## TiNbC2 (R-3m)
anisotropic Eliashberg theory in PBEsol results
anisotropic Eliashberg T<sub>c</sub>: 3.3 K